Calculated properties

## Li9Cr2F15 (space group P-1, No. 2)
harmonic phonons (r²SCAN+U, with PBEsol+U's Born charges) results
r2SCAN+U top-to-bottom frequency ratio of the first phonon gap (1 if gapless): 1
E_ZPE (r²SCAN+U): 61.3 meV/atom
r2SCAN+U vibrational entropy S_vib at 298 K: 491 J/(mol K)
r2SCAN+U harmonic constant-volume heat capacity at 298 K: 517 J/(mol K)

## BaPa2O6 (space group P6_3/mmc, No. 194)
r²SCAN, harmonic results
high-to-low edge ratio of the lowest-lying vibrational band gap at the r2SCAN level (1 if no gap opens): 1.05
r2SCAN ZPE: 55.9 meV/atom
vibrational contribution to the entropy at 298 K using the r²SCAN functional: 209.7 J/(mol K)

## LaPd3Pt2 (space group P6/mmm, No. 191), element: La
PET-MAD, harmonic (on a structure that the potential relaxed and DFT didn't) results
first phononic band gap edge ratio from a machine-learned interatomic potential (upper/lower, 1 when there is no gap): 1.05
vibrational zero-point energy calculated with a machine learning force field: 21.5 meV/atom
vibrational entropy at 298 K by a learned potential: 259.2 J/(mol K)
MLIP harmonic C_V(298 K): 145.2 J/(mol K)
MLIP-predicted mean lanthanum phonon frequency: 86 1/cm

## NaC9 (space group Cmmm)
PET-MAD, harmonic (on a structure that the potential relaxed and DFT didn't) results
first phononic band gap edge ratio from a machine-learned interatomic potential (upper/lower, 1 when there is no gap): 1
vibrational zero-point energy calculated with a machine learning force field: 127.8 meV/atom
vibrational entropy at 298 K by a learned potential: 103 J/(mol K)
MLIP harmonic C_V(298 K): 120 J/(mol K)

## Ru2TaGe (space group C2/m, No. 12)
a learned potential, harmonic, on a structure that the potential relaxed and DFT didn't results
first phononic band gap edge ratio from a machine-learned interatomic potential (upper/lower, 1 when there is no gap): 1.02
vibrational zero-point energy calculated with a machine learning force field: 30.7 meV/atom
vibrational entropy at 298 K by a learned potential: 132.8 J/(mol K)

## KNaCl2 (space group Imma, No. 74), element: Na
a learned potential, harmonic, on a structure that the potential relaxed and DFT didn't results
first phononic band gap edge ratio from a machine-learned interatomic potential (upper/lower, 1 when there is no gap): 1
vibrational zero-point energy calculated with a machine learning force field: 23.9 meV/atom
vibrational entropy at 298 K by a learned potential: 158.4 J/(mol K)
MLIP-predicted mean sodium phonon frequency: 122 1/cm
rms displacement of Na along one axis at 298 K from a machine-learned potential: 0.180 angstrom

## defect chalcopyrite ZnAl2Te4
DFT (PBEsol) results
linear CTE α_avg (300 K): 8.155 10⁻⁶/K
mean Gruneisen parameter ⟨γ⟩ (300 K): 0.647
Cp (300 K): 164.71 J/(mol K)
standard entropy at 298.15 K: 272.37 J/(mol K)

## rock-salt SrTe (space group Fm-3m)
DFT (PBE) results
linear CTE α_avg (300 K): 16.56 10⁻⁶/K
mean Gruneisen parameter ⟨γ⟩ (300 K): 1.503
Cp (300 K): 50.12 J/(mol K)
standard entropy at 298.15 K: 94.06 J/(mol K)

## KNa2Be3Sb3 (space group P-62m, No. 189), element: Na
PBEsol, harmonic results
edge ratio ν_high/ν_low of the lowest-frequency vibrational band gap calculated with PBEsol (1 if no gap opens): 1.37
E_ZPE from PBEsol phonons: 39.8 meV/atom
harmonic lattice entropy at 298 K from PBEsol phonons: 303.3 J/(mol K)
phonon band centre of the Na sublattice (DFT-PBEsol): 105 1/cm
sodium mean force constant ⟨F⟩ calculated with PBEsol: 16 N/m
DFT-PBEsol per-axis ⟨u²⟩^(1/2) of Na at T = 0 K: 0.0851 angstrom

## W4SnB2 (space group I4/mcm), element: Sn
PET-MAD, harmonic, on a structure that the potential relaxed and DFT didn't results
first phononic band gap edge ratio from a machine-learned interatomic potential (upper/lower, 1 when there is no gap): 1.08
vibrational zero-point energy calculated with a machine learning force field: 48.5 meV/atom
vibrational entropy at 298 K by a learned potential: 195.3 J/(mol K)
MLIP-predicted mean tin phonon frequency: 204 1/cm
mean force constant of Sn from a machine-learned potential: 330 N/m
rms displacement of Sn along one axis at 0 K from a machine-learned potential: 0.0302 angstrom

## Pd2AgH2 (space group I4/mmm, No. 139), element: H
PBEsol, harmonic, at constant volume results
isochoric heat capacity at T = 298 K from harmonic lattice dynamics (DFT-PBEsol): 105.0 J/(mol K)

## PdSeCl (space group C2/m, No. 12)
r²SCAN+rVV10, harmonic results
high-to-low edge ratio of the lowest-lying vibrational band gap at the r2SCAN level (1 if no gap opens): 1.29
r2SCAN ZPE: 31.2 meV/atom
vibrational contribution to the entropy at 298 K using the r²SCAN functional: 105.3 J/(mol K)
C_V(298 K) from r2SCAN harmonic phonons: 70.2 J/(mol K)

## Hf2Cd (space group I4/mmm, No. 139)
DFT (PBEsol) results
standard entropy at 298.15 K: 128.64 J/(mol K)

## rock-salt NaCl
DFT (PBE) results
linear CTE α_avg (300 K): 41.37 10⁻⁶/K
mean Gruneisen parameter ⟨γ⟩ (300 K): 1.710
Cp (300 K): 51.10 J/(mol K)
standard entropy at 298.15 K: 74.30 J/(mol K)
experiment: linear thermal expansion coefficient 40 10⁻⁶/K (cubic, single crystal, 298 K), Grüneisen parameter 1.61 (298 K, from expansion), heat capacity 50.5 J/(mol K) (halite, 300 K), standard entropy 72.5 J/(mol K) (halite, 298 K)

## MgIrGe (space group Pnma), element: Ge
r²SCAN, harmonic, at constant volume results
C_V(298 K) from r2SCAN harmonic phonons: 69.9 J/(mol K)

## pyrite-type AuSb2, at 4 GPa
DFT (PBEsol) results
frequency of the lowest Γ-point optical mode (negative values denote imaginary frequencies): 37.02 1/cm
linear CTE α_avg (300 K): 7.095 10⁻⁶/K
mean Gruneisen parameter ⟨γ⟩ (300 K): 1.338
Cp (300 K): 74.01 J/(mol K)
standard entropy at 298.15 K: 129.90 J/(mol K)
experiment: AuSb2 (Pa-3) at ambient pressure: heat capacity 18.5 cal/(mol K) (298 K), standard entropy 28.5 cal/(mol K) (298 K)

## AlB2-type TaB2 (space group P6/mmm, No. 191)
DFT (PBEsol) results
standard entropy at 298.15 K: 47.73 J/(mol K)
experiment: standard entropy 44.4 J/(mol K) (298 K)

## CaAl2Ge2 (space group P-3m1, No. 164), element: Ge
PBEsol, harmonic, at constant volume results
isochoric heat capacity at T = 298 K from harmonic lattice dynamics (DFT-PBEsol): 114.5 J/(mol K)

## zinc-blende AlAs (space group F-43m, No. 216)
PET-OMAD-S (machine-learned potential) results
linear CTE α_avg (300 K): 3.925 10⁻⁶/K
mean Gruneisen parameter ⟨γ⟩ (300 K): 0.494
Cp (300 K): 44.38 J/(mol K)
standard entropy at 298.15 K: 56.24 J/(mol K)
experiment: linear thermal expansion coefficient 5.2 10⁻⁶/K (sphalerite, 300 to 1100 K, mean, from lattice parameter data), Grüneisen parameter 0.66 (high-temperature value, thermal expansion), heat capacity 46 J/(mol K) (single crystal), standard entropy 60.2 J/(mol K) (cubic, 298 K)

## NaGa3P2S2 (space group P-4m2, No. 115), element: Na
PET-MAD, harmonic, at constant volume, on a structure that the potential relaxed and DFT didn't results
MLIP harmonic C_V(298 K): 177.6 J/(mol K)

## Ag3Ir (space group Pm-3m, No. 221)
DFT (PBEsol) results
linear CTE α_avg (300 K): 12.48 10⁻⁶/K
mean Gruneisen parameter ⟨γ⟩ (300 K): 2.395
Cp (300 K): 101.08 J/(mol K)
standard entropy at 298.15 K: 158.60 J/(mol K)

## K2NaI3O9 (space group P3c1, No. 158), element: K
a learned potential, harmonic, on a structure that the potential relaxed and DFT didn't results
first phononic band gap edge ratio from a machine-learned interatomic potential (upper/lower, 1 when there is no gap): 1.52
vibrational zero-point energy calculated with a machine learning force field: 55.9 meV/atom
vibrational entropy at 298 K by a learned potential: 418 J/(mol K)
MLIP-predicted mean potassium phonon frequency: 118 1/cm

## Li3FeMoO5 (space group P-1, No. 2)
harmonic phonons (r²SCAN+U, with PBEsol+U's Born charges) results
r2SCAN+U top-to-bottom frequency ratio of the first phonon gap (1 if gapless): 1
E_ZPE (r²SCAN+U): 66.3 meV/atom
r2SCAN+U vibrational entropy S_vib at 298 K: 172 J/(mol K)
r2SCAN+U harmonic constant-volume heat capacity at 298 K: 193 J/(mol K)

## HfFeSi (space group Pnma, No. 62)
PET-OMAD-S (machine-learned potential) results
frequency of the lowest Γ-point optical mode (negative values denote imaginary frequencies): 101.9 1/cm
linear CTE α_avg (300 K): 7.664 10⁻⁶/K
mean Gruneisen parameter ⟨γ⟩ (300 K): 1.578
Cp (300 K): 67.20 J/(mol K)
standard entropy at 298.15 K: 81.72 J/(mol K)